r2SCAN meta-GGA gives intermetallic Sc₂CuGa₉ (#123) a 450 nm reflectance of 74 %, a 550 nm reflectance of 75 %, a 633 nm reflectance of 75 % and a 650 nm reflectance of 75 %.
r2SCAN meta-GGA predicts that intermetallic MgPd₆Ga₅ (#65) has a 450 nm reflectance of 35 %, a 550 nm reflectance of 47 %, a 633 nm reflectance of 69 % and a 650 nm reflectance of 73 %.
r2SCAN meta-GGA predicts that intermetallic Ca₂AuZn₂ (#12) has a 450 nm reflectance of 58 %, a 550 nm reflectance of 64 %, a 633 nm reflectance of 69 % and a 650 nm reflectance of 69 %.
r2SCAN meta-GGA predicts that strontium magnesium palladium phosphide (SrMgPd₅P₂) (#123) has a 450 nm reflectance of 55 %, a 550 nm reflectance of 57 %, a 633 nm reflectance of 63 % and a 650 nm reflectance of 63 %.
r2SCAN meta-GGA gives intermetallic CoNi (#166) a 450 nm reflectance of 63 %, a 550 nm reflectance of 62 %, a 633 nm reflectance of 66 % and a 650 nm reflectance of 67 %.
r2SCAN meta-GGA predicts that PdPtZn (Pm) has a 450 nm reflectance of 56 %, a 550 nm reflectance of 61 %, a 633 nm reflectance of 65 % and a 650 nm reflectance of 65 %.
r2SCAN meta-GGA gives La2AuO2 (I4/mmm) a 450 nm reflectance of 19 %, a 550 nm reflectance of 14 %, a 633 nm reflectance of 13 % and a 650 nm reflectance of 12 %.
r2SCAN meta-GGA predicts that V₂CP MAX phase (#194) has a 450 nm reflectance of 44 %, a 550 nm reflectance of 52 %, a 633 nm reflectance of 52 % and a 650 nm reflectance of 52 %.
r2SCAN meta-GGA gives intermetallic TiRhCuZn (#216) a 450 nm reflectance of 48 %, a 550 nm reflectance of 51 %, a 633 nm reflectance of 53 % and a 650 nm reflectance of 52 %.
r2SCAN meta-GGA predicts that Y2MgZn3 (P-3m1) has a 450 nm reflectance of 53 %, a 550 nm reflectance of 52 %, a 633 nm reflectance of 53 % and a 650 nm reflectance of 52 %.
r2SCAN meta-GGA gives Hf4Ni3P8 (P-4m2) a 450 nm reflectance of 48 %, a 550 nm reflectance of 51 %, a 633 nm reflectance of 55 % and a 650 nm reflectance of 56 %.
r2SCAN meta-GGA predicts that SrRhO3 (I4/mcm) has a 450 nm reflectance of 32 %, a 550 nm reflectance of 43 %, a 633 nm reflectance of 44 % and a 650 nm reflectance of 44 %.
r2SCAN meta-GGA gives lanthanum rhodium silicide (La₃Rh₂Si₄) (#12) a 450 nm reflectance of 47 %, a 550 nm reflectance of 43 %, a 633 nm reflectance of 46 % and a 650 nm reflectance of 47 %.
r2SCAN meta-GGA predicts that intermetallic Ni₂Cu₃Ga₈ (#65) has a 450 nm reflectance of 65 %, a 550 nm reflectance of 59 %, a 633 nm reflectance of 53 % and a 650 nm reflectance of 52 %.
r2SCAN meta-GGA predicts that magnesium nickel silicide (MgNiSi₂) (#11) has a 450 nm reflectance of 50 %, a 550 nm reflectance of 46 %, a 633 nm reflectance of 43 % and a 650 nm reflectance of 44 %.
r2SCAN meta-GGA gives nickel gallium germanide (Ni₄GaGe₃) (#26) a 450 nm reflectance of 45 %, a 550 nm reflectance of 52 %, a 633 nm reflectance of 54 % and a 650 nm reflectance of 54 %.
r2SCAN+rVV10 predicts that barium calcium rhodium germanide (BaCaRh₂Ge₂) (#99) has a 450 nm reflectance of 36 %, a 550 nm reflectance of 47 %, a 633 nm reflectance of 52 % and a 650 nm reflectance of 52 %.
r2SCAN meta-GGA predicts that lutetium iridium boride (LuIr₃B₂) (#191) has a 450 nm reflectance of 46 %, a 550 nm reflectance of 56 %, a 633 nm reflectance of 54 % and a 650 nm reflectance of 53 %.
r2SCAN meta-GGA gives La2CF (R-3m) a 450 nm reflectance of 23 %, a 550 nm reflectance of 23 %, a 633 nm reflectance of 21 % and a 650 nm reflectance of 20 %.
r2SCAN meta-GGA gives intermetallic Sc₂CrFe₃ (#194) a 450 nm reflectance of 52 %, a 550 nm reflectance of 55 %, a 633 nm reflectance of 55 % and a 650 nm reflectance of 55 %.